AgAuCl4 (space group C2/c, No. 15), Pr atom occupying an Ag lattice site
functional: r2SCAN+rVV10 with HSE06 band edges
ZPL position for electron capture by a center of charge +2: 0.94 eV
structural relaxation energy after a defect of charge +2 captures an electron: 0.09 eV
PL peak position for radiative electron capture by the +2 charge state: 0.85 eV
emission linewidth at 300 K for electron capture by the +2 charge state: 0.16 eV

BaAl2Si2O8 (space group P-3)
functional: MACE-MPA-0 (machine-learned potential)
lowest q = 0 optical phonon frequency ν_opt (minus sign if imaginary): 74.76 cm-1

NaHoS2 (space group R-3m), at 300 K
functional: DFT (r2SCAN)
a-axis lattice thermal conductivity: 5.4 W/m·K
phonon thermal conductivity along b: 5.4 W/m·K
κ_ph ∥ c: 2.2 W/m·K

Cs2Ce(PO4)2 (space group P-3m1, No. 164)
functional: DFT (r2SCAN)
electric field gradient V_zz at P: -2.73 ×10²¹ V/m²
EFG asymmetry (P): 0.00

Zn4Ni5Te3O18 (space group C2/c, No. 15)
functional: r2SCAN+U
average net Bader charge per Zn atom: 1.37 e
average net Bader charge per Ni atom: 1.36 e
average net Bader charge per Te atom: 3.40 e
average net Bader charge per O atom: -1.25 e

D019 MgCd3 (space group P63/mmc)
functional: DFT (r2SCAN)
hyperbolic window width: 0.00 eV
interband ε_2 averaged over 800–2500 nm: 88

Ba3Sr4Mg2 (space group C2/m)
functional: DFT (r2SCAN)
ratio of bulk to shear moduli (K/G): 1.64
longitudinal sound velocity: 2.75 km s⁻¹
S-wave velocity V_S: 1.59 km s⁻¹
Debye sound velocity v_D: 1.77 km s⁻¹
Θ_D: 142 K
minimum lattice thermal conductivity: 0.24 W/m·K

Sc2Mg2Pt3 (space group R-3m, No. 166)
functional: DFT (r2SCAN)
total DOS at the Fermi energy calculated with SOC: 0.51 per eV per atom
cohesive energy including spin-orbit coupling: 4.89 eV atom⁻¹

MgCdZn3S5 (space group R3m, No. 160), +2% uniaxial strain parallel to [1-100]
functional: DFT-PBEsol
lowest q = 0 optical phonon frequency ν_opt (minus sign if imaginary): 35.10 cm-1
average electronic part of the relative permittivity: 5.724
n_∞ (orientational average): 2.393

TiNiPd2Pt2 (space group Pmc21, No. 26)
functional: DFT (r2SCAN)
average net Bader charge per Ti atom: 1.64 e
average net Bader charge per Ni atom: 0.03 e
average net Bader charge per Pd atom: -0.16 e
average net Bader charge per Pt atom: -0.67 e

TlInCl4 (space group I41/amd)
functional: r2SCAN+rVV10
in-plane (ab) hole effective mass: 1.5 m0
m_h* along c: 2.7 m0

Na3Li5Te4 (space group P-43m, No. 215)
functional: PET-OMat-S (machine-learned potential)
cell volume per atom: 27.0 Å3/atom

SmBi2O4I (space group P4/mmm, No. 123), at T = 300 K
functional: DFT (r2SCAN)
median group speed of heat-carrying modes in the direction of best heat conduction: 1.6 km s⁻¹
median relaxation time τ of the heat carriers in the direction of maximum thermal conductivity: 11 ps

CuCrSbO6 (space group P42nm, No. 102)
functional: r2SCAN+U
single-crystal elastic constant C11: 270 GPa
single-crystal elastic constant C12: 189 GPa
single-crystal elastic constant C13: 154 GPa
single-crystal elastic constant C33: 429 GPa
single-crystal elastic constant C44: 73.4 GPa
single-crystal elastic constant C66: 204 GPa

Cs2RbGe2Br7 (space group C2/m), Cs vacancy, in equilibrium with the phases into which the crystal would decompose
functional: r2SCAN+rVV10 with HSE06 band edges
defect formation energy at the valence band maximum (q = 0): 0.80 eV
defect formation energy at the valence band maximum (q = -1): 0.80 eV

AlBP2 (space group R3m, No. 160), +1% uniaxial strain parallel to [0001]
functional: r2SCANh
cell volume per atom: 16.0 Å3/atom